Calculated properties

## MgV4Sb2(PO4)6 (No. 5)
r2SCAN+U results
electron occupation of the 3d subshell per vanadium atom: 3.2
normalized first moment of the occupied V 3d projected density of states about the VBM: -2.15 eV
electron occupation of the 5s subshell per antimony atom: 1.8
normalized first moment of the occupied Sb 5s projected density of states about the VBM: -8.98 eV
electron occupation of the 5p subshell per antimony atom: 1.3
normalized first moment of the occupied Sb 5p projected density of states about the VBM: -7.17 eV

## η-Mo4Co2C, (100)-oriented surface, terminated by half a plane of Mo, with Mo beneath
r²SCAN results
mean in-plane tensile surface stress: 1.1 N/m

## a-SiC4.556 (mass density 2.931 g cm⁻³)
r2SCAN+rVV10 results
remark: a learned potential made the glass
pressure: 5.0 GPa

## CdBrCl (No. 160)
r2SCAN+rVV10 results
formation energy relative to the convex hull: 6 meV atom⁻¹
atomisation energy per atom: 2.61 eV/atom
theoretical density: 4.72 g/cm^3

## Sr6CoRu2O12 (C2/m), at 600 K
r2SCAN+U results
median mean free path (MFP) of heat-conducting phonons: 11 nm
median phonon group velocity (heat-carrying modes): 3.1 km s⁻¹
median lifetime of the phonons responsible for heat conduction: 3.5 ps

## CaNi2Al8 (No. 55)
r²SCAN results
heat of formation: -0.4 eV/atom

## Be2Cl3I (No. 8)
LDA results
remark: doubtful
harmonic mean of the directional hole effective masses: 3.482 m0

## NaLiSnF6 (No. 149)
PBEsol results
frequency of the lowest Γ-point optical mode (negative values denote imaginary frequencies): 102.4 cm-1
mean high-frequency relative permittivity: 2.155
directionally averaged long-wavelength refractive index: 1.468
optical anisotropy Δn (ne − no): 0.005

## BaEu2Ti2O7 (No. 139)
r²SCAN results
heat of formation: -3.4 eV/atom

## Rb3Co2Br8 (No. 166)
r2SCAN+U+rVV10 results
Co-3d N(EF) per eV per Co atom: 0.37
Br-4p N(EF) per eV per Br atom: 0.84

## Ba2Cu2F7 (No. 2)
r2SCAN+U results
saturation magnetization: 0.062 T

## Y6PoO12 (No. 148)
r²SCAN results
volume per atom: 14 Å^3/atom

## rutile GeO2 (P42/mnm), vacancy of O next to interstitial H
r²SCAN results
remark: the atom fills the vacancy
(+3/+1) thermodynamic transition level above the valence band edge: 0.71 eV

## Bi2TeO6 (Aea2), -0.75% biaxial strain in the (001) plane
r²SCAN results
volume per atom: 13 Å^3/atom

## Ag2AuSb4 (No. 12), -1% biaxial strain in the (001) plane
r2SCAN+SOC results
density of electronic states g(E) within roughly 0.2 eV on either side of the Fermi level: 0.503 states/eV per atom

## interface of LaAlO3 with SrTiO3, strained to LaAlO3 (001)
a dielectric-dependent hybrid with spin–orbit coupling results
valence band offset of LaAlO3 with respect to SrTiO3: -0.112 eV
computed band gap Eg of LaAlO3: 5.680 eV
computed band gap Eg of SrTiO3: 3.705 eV
experimental value: the interface of SrTiO3 with LaAlO3: valence band offset 0.15 eV (LaAlO3's edge is the higher)

## SrLa2F8 (Cm)
r2SCAN with spin–orbit coupling results
valence-band spin splitting: 5 meV
spin splitting ΔCB: 3 meV

## Ag2PbI4 (No. 12)
PET-MAD-S 1.6 (machine-learned potential) results
volume per atom: 39 Å^3/atom

## LaCo2As3 (Pbcm)
r2SCAN+rVV10 results
remark: the magnetic order is undecided
net magnetization: 0.1 μB/atom

## SrMgF4 (No. 14)
r²SCAN results
formation energy relative to the convex hull: 75 meV atom⁻¹
atomisation energy per atom: 5.13 eV/atom
theoretical density: 3.88 g/cm^3
experimental value: SrMgF4 (Cmcm): density 3.9 g/cm³ (X-ray density, X-ray powder diffraction)

## double perovskite Ca2NiWO6
r2SCAN+U results
B0: 160 GPa

## Ti2CSi MAX phase, +1.5% biaxial strain in the (0001) plane, other dimensions held
LDA results
computed band gap Eg: 0.0 eV

## Y2OTe2 (No. 72)
HSE06 results
computed band gap Eg: 0.5 eV

## Rb3Hg2MnCl9 (No. 164)
r2SCAN+U+rVV10 shifted to the HSE06 gap results
computed excess of the optical onset over the energy gap: 1.40 eV
optical absorption edge at 10 μm⁻¹ (direct transitions only): 3.34 eV
direct optical absorption coefficient α at λ = 589 nm: 0.37 per μm
maximum theoretical PV efficiency for a 0.5-micrometer-thick absorber (direct absorption only): 6.7 %

## ZnO(000-1) covered by AuSn
r2SCAN with HSE06 band edges results
remark: this method failed its lab check
n-type SBH: 0.36 eV
p-type SBH: 2.14 eV

## Cu2CdSnTe2S2 (No. 42), fluorine at the tellurium position
r2SCAN+rVV10 with HSE06 band edges results
(+1/-1) thermodynamic transition level above the valence band edge: 0.23 eV
(+1/-1) thermodynamic transition level below the conduction band edge: 0.33 eV

## HgBr2 (No. 164), 2D sheet, 1 layer
HSE06+D3 results
cleavage energy Ecl: 0.1 J/m²

## ThGeSe (I4/mmm), (101) surface, ending in half a plane of Ge over Se
r²SCAN results
E_surf: 1.1 J/m²

## Ti2Pd2InGa (No. 187)
HSE06 results
remark: doubtful: it includes the strain energy of another functional's geometry
heat of formation: -0.6 eV/atom

## Ca4CuZn3 (No. 25)
r²SCAN results
shear modulus of elasticity: 15.8 GPa
E-modulus: 41.3 GPa
Poisson's ratio σ: 0.31
theoretical density: 3.41 g/cm^3
K: 35.5 GPa
universal anisotropy: 0.73

## NbNi3Si2 (No. 12)
r²SCAN results
closest Ni–Si contact distance: 2.15 Å
closest Nb–Si contact distance: 2.72 Å

## BaVS3 (No. 9), at 600 K
r²SCAN results
κL along a in a single 100 nm grain: 0.43 W/(m·K)
b-axis lattice thermal conductivity of a single 100 nm grain: 0.46 W/(m·K)
phonon thermal conductivity in the c direction inside one 100 nm grain: 0.96 W/(m·K)